First-principles data

Crystal & Symmetry & Method & Result \\
\hline
Ag2In & P63/mmc & DFT (PBE) & unit cell volume (6 atoms) 117.9 Å³ \\
CsLiSO4 & F-43m & AM05 & cell volume V (28 atoms) 484.1 Å³ \\
marcasite-type RuP2 & Pnnm & r2SCAN+rVV10 & volume of the conventional unit cell 86.94 Å³; number of atoms in the cell 6 \\
TlCuZrF$_{7}$ & Cmcm & DFT (r2SCAN) & volume of the conventional unit cell (40 atoms) 590.4 Å³ \\
HfMoGe & Pnma & DFT (r2SCAN) & unit cell volume 204.5 Å³; number of atoms in the cell 12 \\
Al$_{3}$InSi$_{2}$O$_{10}$ & Pnn2 & r2SCAN+rVV10 & unit-cell volume 366.9 Å³; number of atoms in the cell 32; volume per atom 11.47 Å³ \\
Ba2ScVO6 & Fm-3m & DFT (r2SCAN) & unit cell volume (40 atoms) 522.9 Å³ \\
IrPt$_{2}$Pd & P4/mmm & DFT-LDA & cell volume V 57.86 Å³; number of formula units Z 1 \\